According to r2SCAN+U, Tl2MgPu3O12 in P-1 has an enthalpy of formation of -2.19 eV atom⁻¹. According to r2SCAN, PdAu₄Al in Amm2, no. 38 (remark: doubtful: it includes the strain energy of another functional's geometry) has an enthalpy of formation of -0.25 eV atom⁻¹. At the LDA level, Ga₃Al₂AsSb₄ in R3m, no. 160 (remark: doubtful: it includes the strain energy of another functional's geometry) shows an enthalpy of formation of -0.14 eV atom⁻¹. At the r2SCAN level, ZrNb₂Ru₃ in Cmmm, no. 65 shows an enthalpy of formation of -0.37 eV atom⁻¹. At the vdW-DF-cx level, YIrP in P6̄2m, no. 189 (remark: doubtful: it includes the strain energy of another functional's geometry) shows an enthalpy of formation of -1.19 eV atom⁻¹. At the rVV10 level, TiW₃S₅Te₃ in P3m1, no. 156 shows an enthalpy of formation of -0.61 eV atom⁻¹. According to HSE06, Th₅AsP₃ in Cm, no. 8 has an enthalpy of formation of -1.46 eV atom⁻¹. At the r2SCAN+rVV10 level, Ca₃GeO₅ in P4/ncc, no. 130 shows an enthalpy of formation of -2.91 eV atom⁻¹. At the r2SCAN+rVV10 level, C₁₀H₉ClCuN₂O₅ in C2/m, no. 12 shows an enthalpy of formation of -0.13 eV atom⁻¹. At the PET-OMat-S (machine-learned potential) level, Hf6NiPt in Pm-3 shows an enthalpy of formation of -0.27 eV atom⁻¹. At the r2SCAN+rVV10 level, Sr₈Bi₅I in I4̄, no. 82 shows an enthalpy of formation of -1.25 eV atom⁻¹. According to r2SCAN, V4SnC2S in P-6m2 has an enthalpy of formation of -0.64 eV atom⁻¹. At the r2SCAN level, Y₄SiSe₃ in Cmmm, no. 65 shows an enthalpy of formation of -1.83 eV atom⁻¹. At the r2SCAN+SOC level, Ta4Mo3Ir in Pmmm shows an enthalpy of formation of -0.37 eV atom⁻¹. At the r2SCAN+rVV10 level, NiZr₂Te₄ in Cm, no. 8 shows an enthalpy of formation of -0.89 eV atom⁻¹. According to r2SCAN+rVV10, PbLa₂Cl₈ in C2/m, no. 12 has an enthalpy of formation of -2.45 eV atom⁻¹.